Task: estimate the r²SCAN result for InAsF6 [#148].
Answer: energy separation between the two highest valence bands 2.53 eV

Q: What does r²SCAN give for Au2TlSb [#166]?
A: The mean density of states in a window of roughly ±0.2 eV centred on E_F is 0.455 states/eV per atom and the avg. Fermi velocity v_F is 9.799 10⁵ m/s.

Task: estimate the r²SCAN+rVV10 with HSE06 band edges result for a Se self-interstitial in ordered Mg0.25Hg0.75Se [#215] (in the growth regime where the defect forms most readily) (remark: further charges may be stable).
Answer: defect formation energy ΔH_D,q (q = +4, E_F = E_V) 0.54 eV, defect formation energy ΔH_D,q (q = +3, E_F = E_V) 0.66 eV, defect formation energy ΔH_D,q (q = +2, E_F = E_V) 0.72 eV, defect formation energy ΔH_D,q (q = +1, E_F = E_V) 0.99 eV and defect formation energy ΔH_D,q (q = 0, E_F = E_V) 1.30 eV

Task: estimate the r²SCAN result for RhCu2F6 [#58].
Answer: formation energy from the elements -1.67 eV atom⁻¹

Q: What does r²SCAN give for Al3PdZr3Ge2 [#189]?
A: The L* is 77, the CIELAB red-green coordinate a* is 3, the CIELAB b* (+ yellow, − blue) is 5 and the CIE 1976 a,b chroma is 6.

Task: estimate the r²SCAN+rVV10 result for ordered Mg0.5Cd0.5Te0.5Se0.5 [#160].
Answer: energy separation between the two highest valence bands 0.00 eV

Q: What does r²SCAN with HSE06 band edges give for antisite Ti on the Tm sublattice in thulium titanate (Tm2Ti2O7) [#227] (remark: further charges may be stable; 4f levels left out)?
A: The (1+/0) thermodynamic transition level above the valence band edge is 3.44 eV, the (1+/0) thermodynamic transition level below the conduction band edge is 0.97 eV, the (0/3-) thermodynamic transition level above the valence band edge is 3.65 eV and the (0/3-) thermodynamic transition level below the conduction band edge is 0.76 eV.

Task: estimate the r²SCAN+SOC result for holes in Cd2OTe [I-42d] (remark: The undoped crystal's own electrons and holes change the coefficient by 10 μV/K or more up to 10²⁰ per cm³ at 300 K, up to 10²⁰ at 600 K and up to 10²¹ at 900 K, and the second set's often at heavier doping and lower temperature too. Those values, of which some even have their sign reversed, hang on the gap, and on giving electrons and holes the same relaxation time. r2SCAN usually makes a gap too narrow. HSE06 gives these bands a gap of 0.41 eV).
Answer: 600 K Seebeck coefficient when doped to 1e+18 carriers per cubic centimeter -66 μV K⁻¹, 600 K Seebeck coefficient when doped to 1e+19 carriers per cubic centimeter -40 μV K⁻¹, 600 K Seebeck coefficient when doped to 1e+20 carriers per cubic centimeter 191 μV K⁻¹ and 600 K Seebeck coefficient when doped to 1e+21 carriers per cubic centimeter 151 μV K⁻¹

Task: estimate the mBEEF result for rhombohedral vanadium(III) oxide (-2% equibiaxial strain in (11-20)).
Answer: mean density of states in a window of roughly ±0.2 eV centred on E_F 0.471 states/eV per atom, spin polarization around the Fermi energy 99.89 % and maximum atom-resolved spin moment 1.953 Bohr magnetons
As measured, unstrained V2O3 (R-3c) has an ordered moment of 1.2 μB (for V).

Q: What does r²SCAN+rVV10 give for Tl3Se2O8 [#166]?
A: The O 2p PDOS per atom integrated over occupied states is 4.8 and the barycentre of the filled part of the O 2p band referenced to the Fermi energy is -3.74 eV.

Q: What does r²SCAN give for PtFe4Ti [#216]?
A: The bare plasma frequency ω_pl is 2.99 eV, the rms electron group velocity at E_F is 1.99 ×10⁵ m/s, the ρλ is 16.3 ×10⁻¹⁶ Ω m² and the degree of transport spin polarisation is 55 %.

Q: What does r²SCAN give for Rh2BiBa3O9 [#164]?
A: The abs(m_spin) on Rh (SOC) is 0.75 Bohr magnetons and the total spin magnetization with SOC is 2.96 μB per formula unit.